First-principles data

* CaPd2Ga2 (P4/nmm), (113) surface: r2SCAN meta-GGA γ<sub>surf</sub> 1.08 J/m²
* iron monogermanide (C2/m), (310) facet: r2SCAN meta-GGA γ<sub>surf</sub> 1.39 J/m²
* TlTaSe3 (Pnma), (010) surface, 7.2 Å film: DFT (PBEsol) γ<sub>surf</sub> 0.24 J/m²
* ScHf<sub>5</sub> (P-62m), (30-32) facet: r2SCAN meta-GGA γ<sub>surf</sub> 2.12 J/m²
* Sc<sub>6</sub>Cu<sub>5</sub>Zn (Cmmm), (010) facet, 6.8 Å thick film: r2SCAN meta-GGA γ<sub>surf</sub> 1.44 J/m²
* MgAl<sub>4</sub>As<sub>4</sub>Te (Cmc2<sub>1</sub>), (310) facet: r2SCAN+rVV10 γ<sub>surf</sub> 0.78 J/m²
* SrCaPb (Pnma), (001) facet: r2SCAN meta-GGA γ<sub>surf</sub> 0.64 J/m²
* Al2O3 (Cmc21), (100) surface, 19.4 Å film: DFT (PBEsol) γ<sub>surf</sub> 1.73 J/m² [measured: Al2O3 (phase not stated): mean surface energy 0.905 J/m² (polycrystal)]
* YInO3 (P63cm), (11-20) surface: r2SCAN meta-GGA γ<sub>surf</sub> 1.03 J/m²
* Ca<sub>2</sub>Cu<sub>2</sub>Al<sub>3</sub> (C2/m), (010) facet, outermost layer Ca<sub>2</sub>Cu<sub>2</sub>Al<sub>3</sub>, subsurface Ca<sub>2</sub>Cu<sub>2</sub>Al<sub>3</sub>: r2SCAN meta-GGA γ<sub>surf</sub> 1.21 J/m²
* Cu2O (Imma), (110) surface, ending in half a plane of Cu over O: r2SCAN meta-GGA γ<sub>surf</sub> 0.86 J/m²
* KAuS5 (Ibam), (100) surface, ending in 4 S over S: r2SCAN meta-GGA γ<sub>surf</sub> 0.13 J/m²
* CdZnGe<sub>2</sub>P<sub>4</sub> (I-4), (211) facet: r2SCAN meta-GGA γ<sub>surf</sub> 0.88 J/m²
* MgZn<sub>2</sub>Te<sub>3</sub> (Cmc2<sub>1</sub>), (100) facet: r2SCAN+rVV10 γ<sub>surf</sub> 0.37 J/m²
* Ti<sub>3</sub>SiO (Cmcm), (010) facet, outermost layer half a layer of O, subsurface Ti: r2SCAN meta-GGA γ<sub>surf</sub> 2.03 J/m²
* RhCo (I41/amd), (110) surface, 5.1 Å film: r2SCAN+rVV10 γ<sub>surf</sub> 2.62 J/m²
* RbSbTe2 (R-3m), (10-14) surface: r2SCAN+rVV10 γ<sub>surf</sub> 0.25 J/m²
* C49 hafnium digermanide, (100) facet, 9.5 Å thick film: HSE06 hybrid DFT (remark: doubtful: it includes the strain energy of another functional's geometry) γ<sub>surf</sub> 1.76 J/m²
* B1 magnesium telluride, (210) facet: r2SCAN+rVV10 γ<sub>surf</sub> 0.53 J/m²
* Ca<sub>4</sub>Al<sub>6</sub>O<sub>12</sub>(O<sub>2</sub>) (Fmm2), (331) facet: r2SCAN meta-GGA (remark: may be polar) γ<sub>surf</sub> 1.57 J/m²
* LiIn<sub>3</sub>GaP<sub>3</sub>TeS (Imm2), (001) facet: r2SCAN+rVV10 (remark: may be polar) γ<sub>surf</sub> 0.77 J/m²
* CoNi<sub>2</sub>Cu<sub>2</sub>Al<sub>5</sub> (P4mm), (110) facet, 4.1 Å thick film: HSE06 hybrid DFT (remark: doubtful: it includes the strain energy of another functional's geometry) γ<sub>surf</sub> 1.44 J/m²
* LaMoO<sub>3</sub> (Pnma), (100) facet: r2SCAN meta-GGA γ<sub>surf</sub> 1.44 J/m²
* LaHg<sub>2</sub> (P6/mmm), (11-20) facet, 7.5 Å thick film: DFT (PBEsol) γ<sub>surf</sub> 1.00 J/m²
* chalcopyrite ZnGeSb<sub>2</sub>, (110) facet: r2SCAN meta-GGA γ<sub>surf</sub> 0.58 J/m²
* CsBaBi (Pnma), (001) surface: r2SCAN meta-GGA γ<sub>surf</sub> 0.33 J/m²
* Sc<sub>5</sub>As<sub>4</sub>S (I4/m), (100) facet, 8.5 Å thick film: r2SCAN+SOC (remark: doubtful: it includes the strain energy of another functional's geometry) γ<sub>surf</sub> 1.03 J/m²
* Sc<sub>3</sub>Os<sub>3</sub>Ge<sub>2</sub>Si (P-62m), (30-31) facet: r2SCAN meta-GGA γ<sub>surf</sub> 2.31 J/m²
* AgBiS (Pnma), (001) facet: r2SCAN meta-GGA (remark: perhaps lowered by a distortion) γ<sub>surf</sub> 0.27 J/m²
* KVO3 (Pbcm), (010) surface: r2SCAN meta-GGA γ<sub>surf</sub> 0.33 J/m²
* SrSi6 (Cmcm), (111) surface: r2SCAN meta-GGA γ<sub>surf</sub> 0.83 J/m²
* Hg<sub>2</sub>GeTe<sub>4</sub> (I-4), (001) facet: r2SCAN+D4 γ<sub>surf</sub> 0.30 J/m²